DFT results

compound, space group, system, theory, remark, result, lab value
Sr₂Rh₄ZnSb₃, P-4m2, -, r²SCAN, -, width of hyperbolic range 0.00 eV; mean interband ε2 from 800 to 2500 nm 30, -
ZnNi₄O₅, I4/m, -, r2SCAN+U, -, energy of formation -1.3 eV per atom, -
Sr₃CuFe₂O₈, Pmm2, -, r2SCAN+U, -, volume 12 Å³ per atom, -
MgCdZn2S4, Pc, -, HSE06, -, calculated band gap 3.3 eV, -
Ni₃Pd₃Pt₂, Immm, -, r²SCAN, -, nearest neighbours (Ni–Pd) 2.60 Å; nearest neighbours (Ni–Pt) 2.64 Å, -
InCuS₂, P3m1, cell parameters taken from YCuS₂, r²SCAN, -, calculated band gap 0.4 eV, "unstrained InCuS2 (chalcopyrite, I-42d): band gap 1.55 eV"
CsLuS₂, R-3m, holes, r2SCAN+SOC, -, highest power factor over relaxation time (300 K) 7.9 ×10¹⁰ W/(m K² s); highest power factor over relaxation time (600 K) 26 ×10¹⁰ W/(m K² s); highest power factor over relaxation time (900 K) 47 ×10¹⁰ W/(m K² s), -
Ag₅BiTe₆, C2/m, "neutral Te antisite on the Ag site (Te_Ag) (site 1 of 3), vs. pure elements, 36 atoms/cell", rMS-RPBEl, doubtful: it includes the strain energy of another functional's geometry, defect formation energy 0.0 eV, -
orthorhombic LaFeO₃(100)/orthorhombic BaSiN₂(010), -, -, r2SCAN+rVV10 with HSE06 band edges, -, valence offset (film less substrate) -2.15 eV; conduction offset (film less substrate) -2.63 eV, -
NiAs-type MgSe, P63/mmc, -, HSE06, -, calculated least direct gap 3.46 eV, "MgSe (zincblende, F-43m): band gap 4.0 eV"
geikielite (MgTiO3), R-3, electrons, r2SCAN+SOC, "The electrons are so heavy that they may hop rather than move in bands, which the calculation assumes", Seebeck coefficient at 900 K (doping 1e+18 per cm³) -899 μV/K; Seebeck coefficient at 900 K (doping 1e+19 per cm³) -701 μV/K; Seebeck coefficient at 900 K (doping 1e+20 per cm³) -502 μV/K; Seebeck coefficient at 900 K (doping 1e+21 per cm³) -303 μV/K, -
CaIr₃B, Pm-3m, -, LDA (VWN), -, density of states within about 0.2 eV of the Fermi level 0.401 states/eV per atom, -
Au2RuCl6, C2/c, -, r2SCAN+rVV10, -, states at the Fermi level per eV per atom of its element (Au 5d) 0.29; states at the Fermi level per eV per atom of its element (Ru 4d) 1.00; states at the Fermi level per eV per atom of its element (Cl 3p) 0.16, -
C₁₄H₁₁ClN₂O, P-1, -, r2SCAN+rVV10, -, elastic constant (C44) 4.8 GPa; elastic constant (C55) 8.7 GPa; elastic constant (C66) 5.4 GPa; elastic constant (C14) 2.2 GPa; elastic constant (C15) -1.3 GPa; elastic constant (C16) 1.3 GPa, -
Hf₅Fe₄Al, P4/mmm, -, LDA, -, bulk modulus 174 GPa, -
V3B2 on GaN(000-1), -, -, r2SCAN with HSE06 band edges, this method failed its lab check, electron barrier 1.01 eV; hole barrier 2.14 eV, -